Simulation summary

At the DFT (r2SCAN) level, Mg2TiRh2 (Cmmm) shows a worst-axis ρ_0λ of 42.6 ×10⁻¹⁶ Ω m².
According to DFT (r2SCAN), Hf2MoAl (P4/mmm) has a worst-axis ρ_0λ of 18.4 ×10⁻¹⁶ Ω m².
At the DFT (r2SCAN) level, V12PtAl3 (Pmmm) shows a worst-axis ρ_0λ of 22.1 ×10⁻¹⁶ Ω m².
At the DFT (r2SCAN) level, SrInSn (P-6m2) shows a worst-axis ρ_0λ of 37.0 ×10⁻¹⁶ Ω m².
According to DFT (r2SCAN), tetragonal intermetallic TiIr4Zn2Ga (P4/mmm) has a worst-axis ρ_0λ of 19.1 ×10⁻¹⁶ Ω m².
According to DFT (r2SCAN), monoclinic intermetallic RhPt6Cu (C2/m) has a worst-axis ρ_0λ of 9.01 ×10⁻¹⁶ Ω m² and a spin polarisation of the current of 19 %.
At the DFT (r2SCAN) level, monoclinic intermetallic ZnGa4Al2 (P2_1/m) shows a worst-axis ρ_0λ of 15.7 ×10⁻¹⁶ Ω m².
According to DFT (r2SCAN), tetragonal barium iridium silicide BaIr4Si4 (I4/m) has a worst-axis ρ_0λ of 51.8 ×10⁻¹⁶ Ω m².
At the r2SCAN+rVV10 level, orthorhombic lithium europium antimonide LiEuSb (Pnma) shows a worst-axis ρ_0λ of 186 ×10⁻¹⁶ Ω m² and a spin polarisation of the current of 100 %.
At the DFT (r2SCAN) level, orthorhombic intermetallic PdCuAg2 (Pmma) shows a worst-axis ρ_0λ of 11.6 ×10⁻¹⁶ Ω m².
According to DFT (r2SCAN), tetragonal intermetallic Rh4PtGa5 (P4/mmm) has a worst-axis ρ_0λ of 16.0 ×10⁻¹⁶ Ω m².
According to DFT (r2SCAN), tetragonal intermetallic Ta2VGa2 (P4/mbm) has a worst-axis ρ_0λ of 22.8 ×10⁻¹⁶ Ω m².